{"formula": "monoclinic gallia", "case": "Ce substituting for Ga, 4i site at (0.34, 0, 0.19), under the growth conditions most favorable for the defect", "xc": "r2SCAN with HSE06 band edges", "remark": "further charges may be stable", "formation energy with the Fermi level at midgap [eV]": 0.77}
{"formula": "TiZn2Si", "sg": "P4/mmm", "xc": "HSE06 hybrid DFT", "bulk modulus K [GPa]": 124}
{"formula": "Pd₇Zn", "sg": "Fm-3m, #225", "xc": "r2SCAN meta-GGA", "plasma energy [eV]": 5.97, "Fermi-surface rms average of vF [×10⁵ m/s]": 3.92, "ρ0 × λ [×10⁻¹⁶ Ω m²]": 6.58, "spin polarization of the current [%]": -8}
{"formula": "CrZrSbO₆", "sg": "P4₂nm, #102", "xc": "r2SCAN+U", "magnitude of ms(Cr) with SOC [Bohr magnetons]": 2.45}
{"formula": "sodium zinc orthosilicate (Na₂ZnSiO₄)", "sg": "Pna2₁, #33", "xc": "r2SCAN meta-GGA", "remark": "signs depend on the cell's orientation", "piezoelectric stress coefficient e15 [C/m²]": -0.05, "piezoelectric stress coefficient e24 [C/m²]": 0.05, "piezoelectric stress coefficient e31 [C/m²]": 0.00, "piezoelectric stress coefficient e32 [C/m²]": 0.06, "piezoelectric stress coefficient e33 [C/m²]": -0.01}
{"formula": "Zr₃Ni₃As₄", "sg": "I-43d, #220", "xc": "r2SCAN meta-GGA", "4p-projected electron count per As site in the occupied bands": 3.8, "centroid of the occupied As 4p PDOS (E_VBM = 0) [eV]": -3.55}
{"formula": "HfNb₂Co₉", "sg": "R-3m, #166", "xc": "r2SCAN meta-GGA", "cell volume per atom [Å^3/atom]": 12.8}
{"formula": "NiZnAs", "sg": "P4/nmm, #129", "xc": "HSE06 hybrid DFT", "remark": "doubtful: it includes the strain energy of another functional's geometry", "formation energy per atom [eV per atom]": -0.31}
{"formula": "Y₂ZnS₄", "sg": "Pnma, #62", "case": "Zr substituting for Y, crystallographic site 4a located at 0, 0, 0", "xc": "r2SCAN with HSE06 band edges", "ε(+/0) − Ev [eV]": 2.44, "donor ionization energy (+/0) [eV]": 0.94, "acceptor ionization energy (0/−) [eV]": 3.18, "Ec − ε(0/−) [eV]": 0.20}
{"formula": "BaYInO₄", "sg": "P2₁/c, #14", "case": "600 K", "xc": "r2SCAN meta-GGA", "third- to second-order force ratio F3/F2 in percent at classical thermal displacements": 23, "percentage contribution of four-phonon processes to the scattering of heat-carrying phonons": 12, "coherences' conductivity κC as a percentage of total lattice thermal conductivity": 34}
{"formula": "Ag3SbSe2S2", "sg": "C2", "case": "electrons", "xc": "r2SCAN + SOC", "remark": "The undoped crystal's own electrons and holes change the coefficient by 10 μV/K or more up to 10¹⁸ per cm³ at 900 K, and the second set's often at heavier doping and lower temperature too. Those values hang on the gap, and on giving electrons and holes the same relaxation time. r2SCAN usually makes a gap too narrow. HSE06 gives these bands a gap of 1.07 eV", "thermopower at room temperature for a doping level of 1e+18 cm⁻³ [μV K⁻¹]": -285, "thermopower at room temperature for a doping level of 1e+19 cm⁻³ [μV K⁻¹]": -116, "thermopower at room temperature for a doping level of 1e+20 cm⁻³ [μV K⁻¹]": -34}
{"formula": "niobium mononitride (NbN)", "sg": "I4₁md, #109", "case": "(001)-plane biaxial strain: +1.2%", "xc": "DFT (PBEsol)", "remark": "without LO-TO splitting", "highest phonon wavenumber at q = 0 (without LO–TO splitting) [cm^-1]": 580}
{"formula": "C₁₇H₁₄CoN₂O₄", "sg": "P-1, #2", "xc": "r2SCAN+rVV10", "net magnetic moment μ [Bohr magnetons per atom]": 0.08}
{"formula": "Ho₄FeGa₁₂", "sg": "Im-3m, #229", "xc": "r2SCAN meta-GGA", "volume-normalized absorption cross section of a small nanosphere in water (400–700 nm) [μm²/μm³]": 11, "volume-normalized absorption cross section of a small nanosphere in water (700–1350 nm) [μm²/μm³]": 3.7}
{"formula": "SrGe4O9", "sg": "P321", "case": "at 300 K", "xc": "r2SCAN meta-GGA", "phonon thermal conductivity along the a axis [W m-1 K-1]": 1.1, "lattice contribution to the b-axis thermal conductivity [W m-1 K-1]": 1.1, "phonon thermal conductivity parallel to c [W m-1 K-1]": 3.6}
{"formula": "YZnCuSi₂", "sg": "I-4m2, #119", "xc": "DFT (PBEsol)", "remark": "without LO-TO splitting", "highest phonon wavenumber at q = 0 (without LO–TO splitting) [cm^-1]": 474}
{"formula": "Rb₂RhBr₂Cl₄", "sg": "I4/mmm, #139", "xc": "r2SCAN+rVV10", "interband ε2 at 3 eV": 5.2, "interband ε2 at 5 eV": 3.4}
{"formula": "K₃Ce₂PaTe₆", "sg": "C2/m, #12", "xc": "r2SCAN+rVV10", "Fermi-level density of states [per eV per atom]": 0.64}
{"formula": "ordered Ta₀.₅Nb₀.₅C", "sg": "P-6, #174", "xc": "PET-MAD-S 1.6 (machine-learned potential)", "elastic modulus C44 [GPa]": 143.9, "ν_VRH": 0.276, "polycrystalline P-wave velocity [km s⁻¹]": 6.631, "transverse sound velocity vt of the polycrystalline aggregate [km s⁻¹]": 3.687, "θD from elastic constants [K]": 530.1}
{"formula": "RuGe(100) [P2₁3]/C(100) [Fd-3m] interface", "xc": "r2SCAN+rVV10", "work of separation [J/m^2]": 3.35, "shortest interfacial contact distance [Å]": 1.93, "potential step due to the interface dipole [eV]": -0.856}
{"formula": "Tl2VF4", "sg": "I4/mmm", "xc": "r2SCAN+U", "energy above the ground-state hull [meV/atom]": 31, "ρ [g/cm^3]": 7.42, "formation energy per atom including spin-orbit coupling [eV per atom]": -2.340}
{"formula": "ZrF₄·3H₂O", "sg": "P2₁/c, #14", "xc": "HSE06 hybrid DFT", "calculated Eg [eV]": 7.41}
{"formula": "SrTiO₃(100) [Pm-3m]/WN(10-10) [P-6m2] interface", "xc": "r2SCAN+rVV10", "remark": "this method missed its lab check", "bulk high-frequency dielectric constant of the film material along the film normal": 5.65}
{"formula": "ScMn₃Si", "sg": "Fm-3m, #225", "xc": "r2SCAN meta-GGA", "maximum local moment m_max [Bohr magnetons]": 3.75, "magnetization [T]": 0.01, "magnitude of the spin polarisation P at the Fermi energy [%]": 19}
{"formula": "Zn2Sn2As3N", "sg": "C2", "case": "Ni on Sn's site, in equilibrium with the phases into which the crystal would decompose", "xc": "r2SCAN with HSE06 band edges", "charge-state 0 formation energy (EF at the VB maximum) [eV]": 2.46, "charge-state -1 formation energy (EF at the VB maximum) [eV]": 2.61, "charge-state -2 formation energy (EF at the VB maximum) [eV]": 3.40}
{"formula": "La₂CoPtO₆", "sg": "P2₁/c, #14", "case": "300 K", "xc": "r2SCAN+U", "third- to second-order force ratio F3/F2 in percent at classical thermal displacements": 17, "percentage contribution of four-phonon processes to the scattering of heat-carrying phonons": 6, "coherences' conductivity κC as a percentage of total lattice thermal conductivity": 8}
{"formula": "Cu₅Zn₅Ga₂", "sg": "R-3m, #166", "xc": "r2SCAN meta-GGA", "bare intraband plasma frequency ħω_p [eV]": 7.45, "lowest unscreened intraband plasma energy over electric-field directions [eV]": 6.46, "lowest bulk plasmon energy [eV]": 13.82, "−Re(ε)/Im(ε) at a wavelength of 633 nm": 0.24, "solar absorptivity of the opaque material [%]": 29, "visible transmittance T_vis at a film thickness of 10 nm [%]": 19}
{"formula": "Sr₃RhTi₂O₉", "sg": "P4/mmm, #123", "xc": "r2SCAN meta-GGA", "interband ε2 at 0.5 eV": 0.14, "interband ε2 at 0.75 eV": 0.04, "interband ε2 at 1 eV": 0.10, "interband ε2 at 1.25 eV": 1.0, "interband ε2 at 1.5 eV": 1.2, "interband ε2 at 2 eV": 2.1}
{"formula": "ordered CuTe₀.₅Se₀.₂₅S₀.₂₅", "sg": "I-42m, #121", "xc": "r2SCAN meta-GGA", "4p-projected electron count per Se site in the occupied bands": 4.8, "Se 4p-band center vs. EF (occupied states) [eV]": -3.13, "3p-projected electron count per S site in the occupied bands": 4.9, "S 3p-band center vs. EF (occupied states) [eV]": -3.61}
{"formula": "Hf₂MoSn", "sg": "P4/mmm, #123", "xc": "r2SCAN meta-GGA", "CIELAB lightness L*": 77, "redness (a*)": 1, "colour coordinate b*": -2, "CIE 1976 a,b chroma": 2}
{"formula": "Na₃PuO₄", "sg": "Cmmm, #65", "xc": "r2SCAN shifted to the HSE06 gap", "n(0)": 1.84, "ε∞": 3.39, "refractive index at a wavelength of 589 nm": 1.88, "double refraction at long wavelengths": 0.249, "optical birefringence at 589 nm": 0.268, "reciprocal dispersive power": 29}
{"formula": "MnRuSe₂", "sg": "P-4m2, #115", "xc": "r2SCAN+rVV10", "formation energy per atom [eV per atom]": -0.36}